Q: What does DFT-HSE06 give for Rh3Pt2Ni in P3m1 (remark: not the ground state)?
A: The total magnetic moment is 6.28 μB per formula unit.

Task: estimate the r2SCAN+rVV10 result for Mg4Se3S in R3m.
Answer: total magnetic moment 0.00 μB per formula unit

Task: estimate the DFT-r2SCAN result for Rb2Mn2CrS4 in Ima2, No. 46.
Answer: total magnetic moment 0.00 μB per formula unit

Task: estimate the r2SCAN+U result for Ra2MnSiO6 in P21, No. 4.
Answer: total magnetic moment 0.00 μB per formula unit

Q: What does DFT-r2SCAN give for Ti2Fe2Ir2ZnSi in P4mm, No. 99?
A: The total magnetic moment is 0.00 μB per formula unit.

Q: What does DFT-r2SCAN give for Tl3AgMg2F9 in C2/m?
A: The total magnetic moment is 0.00 μB per formula unit.

Q: What does r2SCAN-L give for TiMn2S6 in C2/m, No. 12 (remark: other calculations of this phase find no net moment)?
A: The total magnetic moment is 5.85 μB per formula unit.

Task: estimate the r2SCAN+rVV10 result for NaCu2Sb2 in P4/nmm, No. 129.
Answer: total magnetic moment 0.00 μB per formula unit

Task: estimate the DFT-HSE06 result for MoVTe4 in P-6m2.
Answer: total magnetic moment 1.00 μB per formula unit

Task: estimate the SOGGA result for RhNi5Cu4 in P4/mmm (remark: another spin order may be lower).
Answer: total magnetic moment 1.44 μB per formula unit

Q: What does r2SCAN+rVV10 give for Na4Y3USe8 in R-3m, No. 166?
A: The total magnetic moment is 0.00 μB per formula unit.

Task: estimate the DFT-r2SCAN result for TaN in R-3m, No. 166.
Answer: total magnetic moment 0.00 μB per formula unit